First-principles data

formula & method & remark & theoretical Tauc band gap [eV] & refractive index at a wavelength of 633 nm \\
\hline
amorphous Hf64Zr36 oxide & r²SCAN with HSE06's shift & a learned potential made the glass & 5.230 & 2.126 \\
amorphous Al54B26Si20 oxynitride with 5% N & r²SCAN with HSE06's shift & a learned potential made the glass & 6.380 & 1.603 \\
melt-quenched amorphous Hf19.6Al9.4La6.7Sr3.5O48.6N12.2 & r²SCAN with HSE06's shift & a learned potential made the glass & 3.913 & 2.091 \\
melt-quenched amorphous Si17.9B11.7P4.8O65.5 & r²SCAN with HSE06's shift & a learned potential made the glass & 8.006 & 1.477 \\
melt-quenched amorphous Al27.9B7.9Si3.5O60.7 & r²SCAN with HSE06's shift & a learned potential made the glass & 6.094 & 1.615 \\
amorphous Si57Sr20Ca15Al8 oxynitride with 51% N & r²SCAN with HSE06's shift & a learned potential made the glass & 4.523 & 1.840 \\
melt-quenched amorphous Ge28.1Pb7.9O64 & r²SCAN with HSE06's shift & a learned potential made the glass & 4.033 & 1.828 \\